Calculations on the point defect V$_{P}$[0] in trigonal Cs$_{3}$P$_{2}$Cl$_{9}$ in P-3m1, trigonal (relative to the pure elements, supercell of 28 atoms) with MACE-MPA-0 (machine-learned potential) yield a defect formation enthalpy ΔH$_{f}$ of 2.63 eV.
With PBE+D3(BJ), we obtain for a neutral Pd vacancy (next to 6 Te) in Pd2Te2SeS in P3m1 (36-atom cell, from the pure elements) a defect formation enthalpy ΔH$_{f}$ of 1.67 eV.